* tetragonal lanthanum nickel titanium nitride La₄NiTi₂N₇ [P4₂/mmc]: PBEsol crystal density 6.50 g/cm^3, energy above the convex hull of competing phases -17 meV/atom, density of states at the Fermi level 0.21 per eV per atom
* amorphous tantalum lanthanum oxide (La/(Ta+La) = 0.41): r²SCAN+rVV10 (remark: a learned potential made the glass) volumetric mass density 7.34 g/cm^3
* tetragonal Hf-Ti-Nb-Ga compound Hf₂TiNbGa₂ [P4₂/mmc]: r2SCAN crystal density 9.72 g/cm^3, energy above the convex hull of competing phases 41 meV/atom, cohesive energy 5.37 eV per atom, density of states at the Fermi level 0.88 per eV per atom
* tetragonal Sr-Pd-Pt-Sn compound Sr₂Pd₃PtSn₄ [P4̄m2]: r2SCAN crystal density 8.32 g/cm^3
* orthorhombic gold indium antimonide Au₄InSb₃ [Cmmm]: r²SCAN+rVV10 crystal density 11.62 g/cm^3, energy above the convex hull of competing phases 52 meV/atom, cohesive energy 3.34 eV per atom, density of states at the Fermi level 0.41 per eV per atom
* monoclinic strontium aluminum germanide SrAl₃Ge₂ [C2/m]: r2SCAN crystal density 3.72 g/cm^3, energy above the convex hull of competing phases 150 meV/atom, cohesive energy 3.65 eV per atom, density of states at the Fermi level 0.24 per eV per atom
* tetragonal nickel zirconium nitride NiZr₂N₂ [I4/mmm]: r2SCAN crystal density 7.41 g/cm^3, energy above the convex hull of competing phases 2 meV/atom, cohesive energy 6.68 eV per atom, density of states at the Fermi level 0.40 per eV per atom
* amorphous zinc aluminum oxide (Al/(Zn+Al) = 0.34): r²SCAN+rVV10 (remark: a learned potential made the glass) volumetric mass density 4.53 g/cm^3